First-principles data

We ran GGA-PBEsol on Ag₂CdGeO₃Se (space group Cm, monoclinic) and found that its unit cell volume is 262.4 Å³, its number of atoms in the cell is 16 and its volume per atom is 16.40 Å³.
When zirconium molybdate (space group P3̄m1, trigonal) is calculated with r²SCAN+D3(BJ), the unit cell volume (11 atoms) is 172.2 Å³.
When Mg3AgSb3 (space group P-6m2) is calculated with r²SCAN+rVV10, the unit cell volume (Z = 1) is 167.3 Å³.
When Al₃TeSeS (space group P1, triclinic) is calculated with HSEsol, the unit cell volume is 316.9 Å³, the number of atoms in the cell is 12 and the volume per atom is 26.41 Å³.
When titanium dioxide (space group P3₂21, trigonal) is calculated with GGA-PBE, the unit cell volume (Z = 3) is 181.5 Å³ and the volume per atom is 20.16 Å³.
We ran r²SCAN-L on rock-salt gallium telluride and found that its unit cell volume is 202.9 Å³ and its number of formula units Z is 4.
When sulvanite Cu₃VS₄ is calculated with MACE-MPA-0+D3(BJ) (machine-learned potential), the unit cell volume is 150.8 Å³ and the number of formula units Z is 1.
When Fe3In (space group Pm-3m) is calculated with rSCAN, the unit cell volume is 55.23 Å³ and the number of formula units Z is 1.
We ran r²SCAN+rVV10 on MgZnAs₂ (space group Pca2₁, orthorhombic) and found that its unit cell volume (16 atoms) is 327.0 Å³.
When TlSeS (space group P21/c) is calculated with PET-MAD-S 1.6 (machine-learned potential), the unit cell volume (Z = 4) is 352.0 Å³.
We ran GGA-PBEsol on Sr₂NiCu (space group P6₃/mmc, hexagonal) and found that its unit cell volume (Z = 2) is 230.4 Å³.
When K₄BaO(CN₂)₂ (space group C2/m, monoclinic) is calculated with r²SCAN, the unit cell volume is 437.5 Å³ and the number of atoms in the cell is 24.
We ran GGA-PBEsol on SrAuSi₂P₃ (space group P2₁/m, monoclinic) and found that its unit cell volume is 299.4 Å³ and its number of atoms in the cell is 14.
When AgCuHgPbSe₄ (space group I4̄, tetragonal) is calculated with BEEF-vdW, the unit cell volume is 465.6 Å³ and the number of formula units Z is 2.
When Ba₂EuO₃ (space group Cmcm, orthorhombic) is calculated with r²SCAN+rVV10, the unit cell volume (24 atoms) is 448.1 Å³ and the volume per atom is 18.67 Å³.
We ran HSE on gallium tantalate (space group Cmmm, orthorhombic) and found that its unit cell volume (12 atoms) is 130.6 Å³.
When Nb₃ReS₈ (space group P6̄m2, hexagonal) is calculated with r²SCAN+D3(BJ), the unit cell volume is 228.1 Å³ and the number of formula units Z is 1.
We ran r²SCAN on LiZrNbCu (space group Pmm2, orthorhombic) and found that its unit cell volume (8 atoms) is 131.1 Å³ and its volume per atom is 16.38 Å³.
We ran GGA-PBEsol on PbSnZnSe₃ (space group P2₁/m, monoclinic) and found that its unit cell volume is 322.9 Å³, its number of formula units Z is 2 and its volume per atom is 26.91 Å³.
We ran PET-MAD-S 1.6 (machine-learned potential) on Ca2GeTe2F2 (space group P-4m2) and found that its unit cell volume (7 atoms) is 165.6 Å³.
When Ba₂CaSrNb₂O₉ (space group P3̄m1, trigonal) is calculated with GGA-PBEsol, the unit cell volume is 226.5 Å³ and the number of formula units Z is 1.
When TiMoGe (space group P3m1) is calculated with PET-OMat-S (machine-learned potential), the unit cell volume is 50.27 Å³, the number of formula units Z is 1 and the volume per atom is 16.76 Å³.
When Ta₄Sb (space group P4/nmm, tetragonal) is calculated with r²SCAN, the unit cell volume is 200.5 Å³, the number of formula units Z is 2 and the volume per atom is 20.05 Å³.
When Ga₂AlInS₆ (space group Cm, monoclinic) is calculated with r²SCAN, the unit cell volume is 417.8 Å³, the number of formula units Z is 2 and the volume per atom is 20.89 Å³.